Computed values

Within r2SCAN+U, monoclinic Y2NiPdO6 (P21/c, no. 14) is found to have a heat of formation of -2.5 eV per atom.
In experiments on PdHg (P4/mmm), the formation enthalpy is -11.3 kcal/mol. PdHg (P63/mmc) was studied in DFT (r2SCAN), where its heat of formation equals -0.1 eV per atom.
Mn2PtSb6 (P-31m) was studied in DFT (r2SCAN), where its heat of formation equals -0.1 eV per atom.
triclinic LuSb5TeO12 (P1, no. 1) was studied in MACE-MPA-0+D3(BJ) (machine-learned potential), where its heat of formation equals -1.8 eV per atom.
Within hybrid DFT (HSE06), Ca2ScSbO6 (P21/c) is found to have a heat of formation of -2.8 eV per atom.
Rb3TmY2Se6 (C2/m) was studied in r2SCAN+rVV10, where its heat of formation equals -2.0 eV per atom.
orthorhombic Ag2Nb(S2)(P2S6) (Pnma, no. 62) was studied in r2SCAN0, where its heat of formation equals -0.6 eV per atom.
Within DFT (PBEsol), orthorhombic TiPdGeSi (Pmn21, no. 31) is found to have a heat of formation of -0.5 eV per atom.